{"formula": "stannite silver zinc tin sulfide", "xc": "AMSET (on HSE06's bands)", "electron mobility (μe) in the PD [cm2/V·s]": 328.6, "hole drift mobility in the photodiode [cm2/V·s]": 31.3}